Calculated properties

formula  symmetry  functional  remark  result
monoclinic Be$_{2}$VN$_{3}$  No. 9  r2SCAN meta-GGA  -  cell volume 208.6 Å³; number of formula units Z 4; volume per atom 8.690 Å³
orthorhombic Pt$_{5}$Ga$_{3}$  No. 55  r2SCAN meta-GGA  -  cell volume (16 atoms) 238.1 Å³
B2 IrAl  -  MACE-MPA-0 (machine-learned potential)  -  cell volume 27.26 Å³; number of atoms in the cell 2; volume per atom 13.63 Å³
Sc2O2(SO4)  P-4  PBE0  -  cell volume (9 atoms) 103.7 Å³
hexagonal Li$_{2}$AgAs  No. 194  r2SCAN meta-GGA  -  cell volume 136.3 Å³; number of formula units Z 2; volume per atom 17.03 Å³
tetragonal LaRh$_{4}$Ge$_{2}$  No. 136  r2SCAN meta-GGA  -  cell volume 235.2 Å³; number of formula units Z 2
trigonal GaBP$_{2}$  No. 156  PET-OMAD-S+D3(BJ) (machine-learned potential)  -  cell volume 120.9 Å³; number of formula units Z 2; volume per atom 15.11 Å³
rocksalt HfN  No. 225  DFT (PBE)  -  cell volume (8 atoms) 94.17 Å³
orthorhombic VPSe  No. 71  DFT (PBEsol)  -  cell volume 179.1 Å³; number of atoms in the cell 12
CaMo2O4  Fd-3m  r2SCAN+U  -  cell volume (56 atoms) 764.4 Å³; volume per atom 13.65 Å³
tetragonal CaZnCl$_{4}$  No. 88  DFT (PBEsol)  -  cell volume (24 atoms) 543.9 Å³
trigonal ZrSn$_{2}$S$_{5}$Se  No. 156  vdW-DF3-opt2  -  cell volume (Z = 1) 208.8 Å³
57R-SiC  -  MEAM (force field)  -  cell volume (hexagonal axes, Z = 57) 1180 Å³
Y4ZrTa3As4  C2/m  PET-OMat-S (machine-learned potential)  -  cell volume (Z = 2) 502.5 Å³
monoclinic BaSrBi$_{10}$  No. 12  r2SCAN meta-GGA  doubtful: it relaxed to a cell whose proportions differ from the given one's by over 8%  cell volume 854.8 Å³; number of formula units Z 2
hexagonal RbTlS$_{2}$  No. 187  TPSSh  -  cell volume 133.4 Å³; number of formula units Z 1
Ca2La2O2S3  C2/m  DFT (PBEsol)  doubtful: it relaxed to a cell whose proportions differ from the given one's by over 8%  cell volume 408.8 Å³; number of atoms in the cell 18
orthorhombic Ca$_{3}$Y$_{3}$Ge$_{4}$  No. 38  r2SCAN meta-GGA  -  cell volume (Z = 2) 504.2 Å³; volume per atom 25.21 Å³
monoclinic Fr$_{2}$SnPo$_{3}$  No. 12  r2SCAN+rVV10  -  cell volume (24 atoms) 1182 Å³; volume per atom 49.24 Å³
rhombohedral Cs$_{4}$CePm$_{3}$S$_{8}$  No. 166  r2SCAN+rVV10  -  cell volume (hexagonal axes, 48 atoms) 1471 Å³
tetragonal RuPd$_{8}$  No. 139  PET-OMat-S (machine-learned potential)  -  cell volume (Z = 2) 272.7 Å³
hexagonal SiGeO$_{4}$  No. 173  rigid-ion Morse (force field)  doubtful  cell volume 226.4 Å³; number of formula units Z 2
orthorhombic Al$_{4}$P$_{3}$As  No. 38  GFN1-xTB (tight binding)  -  cell volume (16 atoms) 342.8 Å³
tetragonal Ba$_{2}$Ca$_{2}$InGa$_{3}$Al$_{4}$  No. 107  PET-OMat-S (machine-learned potential)  -  cell volume 650.3 Å³; number of formula units Z 2